Simulation summary

HfCa₄N₄ in P1̄, #2 | r²SCAN+rVV10 | magnetic moment 0.00 μB per formula unit
GaAl₂Fe₆B₆ in C2/m, #12 | PBEsol (remark: another spin order may be lower) | magnetic moment 7.18 μB per formula unit
LaAuGe in P-6m2 | r²SCAN | magnetic moment 0.00 μB per formula unit
Nb2Mo2Se5Te3 in P3m1 | PBE+D3(BJ) (remark: another spin order may be lower) | magnetic moment 1.02 μB per formula unit